Within PET-OMAD-S (machine-learned potential), cubic potassium triiodomercurate [Pm3̄m, No. 221] is found to have a unit cell volume (5 atoms) of 204.4 Å³ and a volume per atom of 40.87 Å³.
Within HSE06, cubic gallium arsenide is found to have a volume of the conventional unit cell of 183.5 Å³, a number of atoms in the cell of 8 and a volume per atom of 22.94 Å³.
Within PBEsol, orthorhombic Rh₂Ni₇ [Fmmm, No. 69] is found to have a unit-cell volume of 403.9 Å³ and a number of atoms in the cell of 36.
La2Fe4SnGe3 [Amm2] was studied in PBEsol, where its cell volume V (20 atoms) equals 354.8 Å³ and its volume per atom equals 17.74 Å³.
Yb6IrO12 [R-3] was studied in r2SCAN, where its volume of the conventional unit cell (hexagonal axes) equals 729.6 Å³, its number of atoms in the cell equals 57 and its volume per atom equals 12.80 Å³.
trigonal ordered In₀.₅Ga₀.₅P₀.₅Sb₀.₅ [P3m1, No. 156] was studied in LDA, where its conventional cell volume equals 104.9 Å³ and its number of atoms in the cell equals 4.
Within PBEsol, triclinic In₂Ga₂Al₂N₃AsP₂ [P1, No. 1] is found to have a volume of the unit cell (12 atoms) of 202.6 Å³ and a volume per atom of 16.88 Å³.
Within r2SCAN+rVV10, rhombohedral Mg₂PCl [R3̄m, No. 166] is found to have a unit cell volume (hexagonal axes) of 240.0 Å³ and a number of formula units Z of 3.
tetragonal NdCuOSe [P4/nmm, No. 129] was studied in r2SCAN, where its volume of the conventional unit cell (8 atoms) equals 140.3 Å³.
WAg5Zn4 [P4/mmm] was studied in HSE06, where its unit cell volume (10 atoms) equals 159.3 Å³.
orthorhombic Ag₆InSn [Pmm2, No. 25] was studied in r2SCAN+D3(BJ)+SOC, where its conventional cell volume equals 149.2 Å³ and its number of atoms in the cell equals 8.
hexagonal La₃CuSiSe₇ [P6₃, No. 173] was studied in HSE06, where its unit cell volume equals 612.6 Å³ and its number of atoms in the cell equals 24.